DFT results

| compound | space group | theory | result |
|---|---|---|---|
| AgNiPBr | R3m | DFT-PBEsol | cell volume (hexagonal axes) 213.0 Å³; number of atoms in the cell 12; volume per atom 17.75 Å³ |
| triclinic ordered AlP0.5As0.5 | P1 | GFN1-xTB (tight binding) | cell volume (16 atoms) 343.1 Å³ |
| orthorhombic Mg4ScO4N | Pmmn | DFT (r2SCAN) | cell volume 196.8 Å³; number of atoms in the cell 20 |
| tetragonal SrUO2N | I4/mcm | DFT (r2SCAN) | cell volume 309.8 Å³; number of formula units Z 4; volume per atom 15.49 Å³ |